r2SCAN meta-GGA gives Rh/InAlP2 (110) an interfacial energy σ of -1.18 J/m2. r2SCAN meta-GGA predicts that V/N-terminated diamond (110) has an interfacial energy σ of 2.22 J/m2. r2SCAN meta-GGA predicts that ZrNi/GaN (0001) has an interfacial energy σ of -0.15 J/m2. r2SCAN meta-GGA gives ScPt3/AlGaN2 (0001) an interfacial energy σ of 0.84 J/m2. r2SCAN meta-GGA predicts that Ru2Si/Si (001), with Au segregation has an interfacial energy σ of -0.17 J/m2. r2SCAN meta-GGA predicts that Ta3Au/c-BN (001) has an interfacial energy σ of 3.23 J/m2. r2SCAN meta-GGA gives Zr5Si3/Ge (111) an interfacial energy σ of 0.39 J/m2. r2SCAN meta-GGA predicts that HfC/4H-SiC (000-1) has an interfacial energy σ of 1.71 J/m2. r2SCAN meta-GGA gives Hf5Ga3 on InGaP2(001) an interfacial energy σ of -0.52 J/m2. r2SCAN meta-GGA gives Ta/AlGaSb2 (001) an interfacial energy σ of 0.82 J/m2. r2SCAN meta-GGA predicts that Be5Au/3C-SiC (110) has an interfacial energy σ of 1.45 J/m2. r2SCAN meta-GGA predicts that Lu/Ge (110) has an interfacial energy σ of -3.81 J/m2. r2SCAN meta-GGA predicts that YRh2/H-terminated diamond (001) has an interfacial energy σ of 1.90 J/m2. r2SCAN meta-GGA predicts that LaIr5/ZnS (001) has an interfacial energy σ of -0.95 J/m2. r2SCAN meta-GGA predicts that Zr2Pd/AlGaAs2 (001) has an interfacial energy σ of -0.29 J/m2. r2SCAN meta-GGA predicts that VPd3 on AlP(110) has an interfacial energy σ of 0.30 J/m2.